Simulation summary

Q: What does r²SCAN give for the (010) face of Sr₃RuC₄ (C2/m, No. 12) (9.4 Å slab)?
A: The work function φ is 3.39 eV.

Task: estimate the r²SCAN+D4 result for the (011̄) face of P₂Br₄ (diphosphorus tetrabromide) (P1̄, No. 2).
Answer: surface energy 0.10 J m⁻²

Q: What does r²SCAN+rVV10 give for GaCr₃VTe₈ (R3m, No. 160)?
A: The shear modulus G is 21.3 GPa, the elastic modulus is 55.2 GPa, the Poisson ratio is 0.30, the calculated density is 6.20 g/cc, the bulk modulus of elasticity is 45.0 GPa and the elastic anisotropy (universal index) is 0.40.

Q: What does r²SCAN give for Sr₃Ni₂Rh₇ (R3̄m, No. 166) (remark: metallic, and in good metals electrons carry most of the heat)?
A: The ratio of bulk to shear moduli (K/G) is 2.62, the longitudinal sound velocity is 4.71 km/s, the shear wave velocity is 2.37 km/s, the average elastic wave velocity vm is 2.66 km/s, the T_Debye is 304 K and the theoretical minimum κL is 0.78 W/m-K.